Task: estimate the PBEsol with spin–orbit coupling result for Al<sub>3</sub>PtCa<sub>3</sub>Ge<sub>2</sub> (P-62m, #189).
Answer: critical temperature for superconductivity with Coulomb parameter μ* = 0.10 0.00 K and critical temperature for superconductivity with Coulomb parameter μ* = 0.16 0.00 K